{"formula": "CdCrF6", "sg": "R-3", "xc": "r2SCAN+U", "mean phonon frequency (Cd) [cm-1]": 123, "mean phonon frequency (Cr) [cm-1]": 381, "mean phonon frequency (F) [cm-1]": 297}
{"formula": "AgY₂KS₄", "sg": "Cmcm, no. 63", "xc": "r²SCAN", "field gradient Vzz (K) [×10²¹ V/m²]": 0.75, "field gradient's asymmetry (K)": 0.18, "quadrupole coupling size (K) [MHz]": 1.09, "highest NQR line (K) [MHz]": 0.548, "field gradient Vzz (Ag) [×10²¹ V/m²]": -3.58, "field gradient's asymmetry (Ag)": 0.92}
{"formula": "LaO₃", "sg": "P4̄m2, no. 115", "xc": "r²SCAN", "net moment [μB/atom]": 0.00}
{"formula": "lead fluoride", "sg": "Fm3̄m, no. 225", "xc": "r²SCAN", "bulk modulus [GPa]": 77, "experiment": "bulk modulus 61.07 GPa (fluorite, single crystal, 300 K, adiabatic, ultrasonic pulse)"}
{"formula": "K₂Mn₃V₂O₁₁C", "sg": "P6₃/m, no. 176", "case": "absolute temperature 300 K", "xc": "r2SCAN+U", "frequency below which heat is carried in 100 nm grains (50%) [cm-1]": 65, "frequency below which heat is carried in 100 nm grains (90%) [cm-1]": 202}
{"formula": "B11 TiAg", "sg": "P4/nmm", "xc": "revPBE", "lattice constant a [Å]": 2.942, "lattice constant c [Å]": 8.288, "experiment": "a = 4.11 Å (tP4)"}
{"formula": "Cs2ReH9", "sg": "P-62m", "xc": "r²SCAN", "nearest neighbours (Re–H) [Å]": 1.67, "nearest neighbours (Cs–H) [Å]": 2.99}
{"formula": "Si(110)/NiSi₂(110) heterointerface with Te atoms occupying Si sites", "case": "1.59×10¹⁴ atoms/cm²", "xc": "r²SCAN", "remark": "an idealized interface; this method failed its lab check", "segregation energy (from the interior of Si) [eV]": -1.14, "segregation energy (from the interior of NiSi2) [eV]": -1.68, "partition energy (inside NiSi2 less inside Si) [eV]": 0.53, "shift of the electron barrier (doped less clean) [eV]": -0.14}
{"formula": "BaZrO₃(100) (Pm3̄m) covered by Mo₅Si₃(100) (I4/mcm)", "xc": "r2SCAN+rVV10 with HSE06 band edges", "remark": "this method failed a lab check: a barrier's change between two metals on one substrate", "electron barrier [eV]": 1.22, "hole barrier [eV]": 3.46}
{"formula": "GaNiTa", "sg": "P31m, no. 157", "case": "Ge incorporated on the Ga sublattice, on 1 of 9 sublattice sites", "xc": "r²SCAN", "density of states within about 0.4 eV of the Fermi level [states/eV per atom]": 0.558}
{"formula": "Pd₃Ta₂Se₈", "sg": "Pbam, no. 55", "case": "Ta-on-Pd antisite, 4g position, fractional coordinates 0.14, 0.28, 0, growth environment where the defect forms most readily", "xc": "r2SCAN with HSE06 band edges", "remark": "further charges may be stable", "formation energy with Fermi level at valence band top (charge +3) [eV]": -0.01, "formation energy with Fermi level at valence band top (charge +2) [eV]": -0.12, "formation energy with Fermi level at valence band top (charge +1) [eV]": 0.02, "formation energy with Fermi level at valence band top (charge 0) [eV]": 1.20}
{"formula": "MgₓCu₁₋ₓO (x = 0.938)", "sg": "Fm3̄m, no. 225", "case": "configurationally random alloy", "xc": "r²SCAN", "volume [Å³/atom]": 9.3}
{"formula": "HfLuGe₄", "sg": "Pm, no. 6", "xc": "HSE", "density of states within about 0.2 eV of the Fermi level [states/eV per atom]": 0.238}
{"formula": "Ba₂GeBi₂", "sg": "C2/m, no. 12", "xc": "PET-OMat-S+D3(BJ) (machine-learned potential)", "bulk modulus [GPa]": 32}
{"formula": "La₈GeP₃Te₄", "sg": "R3̄m, no. 166", "xc": "r2SCAN+rVV10", "remark": "metallic, and in good metals electrons carry most of the heat", "bulk over shear modulus": 1.77, "longitudinal sound speed [km/s]": 4.41, "transverse sound speed [km/s]": 2.50, "mean sound speed [km/s]": 2.78, "Debye temperature [K]": 264, "minimum lattice thermal conductivity [W/(m K)]": 0.53}
{"formula": "TlYSe₂O₈", "sg": "C2/m, no. 12", "xc": "HSE", "calculated band gap [eV]": 5.55}